First-principles data

Crystal & Space group & Functional & Remark & Result \\
\hline
amorphous Ge–As–Te–Se (12 at.% Ge, 15 at.% As, 10 at.% Te and 63 at.% Se) & - & r2SCAN with HSE06's shift & a learned potential made the glass; this method failed a lab check: Tauc gap, between like materials & theoretical Tauc gap 1.415 eV \\
trigonal CrPaZrO$_6$ & P$\bar{3}$1c & r2SCAN+U & - & Curie point T$_c$ 6.0 K; magnetic transition temperature (MFA) 7.5 K; paramagnetic Curie temperature θ$_p$ 7.5 K; bandwidth of spin-wave excitations 2.0 meV; quadratic spin-wave dispersion coefficient 6.7 meV Å²; micromagnetic exchange stiffness 0.07 pJ/m \\
AgGaSe$_2$(101) on a PbTe(110) substrate & - & r2SCAN+rVV10 & - & separation work 0.576 J/m²; smallest cross-interface atomic separation 2.73 Å; interface dipole Δ 0.573 eV \\
CaNi2Si & P63/mmc & r2SCAN & - & V$_{zz}$(Ca) -3.87 ×10²¹ V/m²; asymmetry parameter of the electric field gradient at Ca 0.00; unsigned quadrupole coupling constant (QCC) of Ca 3.82 MHz; highest-frequency Ca NQR line 0.819 MHz; V$_{zz}$(Ni) 3.89 ×10²¹ V/m²; asymmetry parameter of the electric field gradient at Ni 0.00 \\